Computed values

LiHBrCl (Pmn21) by r²SCAN => cell volume (Z = 2) 153.6 Å³
Pt4ZnIn2Ga (Fmm2) by r²SCAN => volume of the unit cell 513.8 Å³, number of formula units Z 4
Ca4Bi2Te (Cc) by r²SCAN+rVV10 => unit cell volume (Z = 4) 871.1 Å³
elemental rubidium (Im-3m) by PET-OMat-S (machine-learned potential) => cell volume 180.5 Å³, number of atoms in the cell 2, volume per atom 90.26 Å³